DFT results

[r²SCAN] Ca3Y5Se8 (R-3m): elastic constant (C11) = 126 GPa, elastic constant (C12) = 35.2 GPa, elastic constant (C13) = 51.5 GPa, elastic constant (C33) = 110 GPa, elastic constant (C44) = 60.6 GPa, elastic constant (C14) = -22.6 GPa
[r²SCAN] La8NiSn2 (C2/m): states at Fermi level with spin-orbit coupling = 0.84 per eV per atom
[HSE06] Ruddlesden-Popper Ba2ZrO4, Ba vacancy defect: transition level above valence band (0/-1) = 0.52 eV, transition level below conduction band (0/-1) = 4.08 eV, transition level above valence band (-1/-2) = 0.91 eV, transition level below conduction band (-1/-2) = 3.70 eV
[r²SCAN+rVV10 and r²SCAN] ZrS2 (R-3m): strongest infrared line = 161 cm-1, strongest infrared line's intensity = 2397 km/mol, total infrared intensity = 2498 km/mol, highest polar longitudinal frequency = 349 cm-1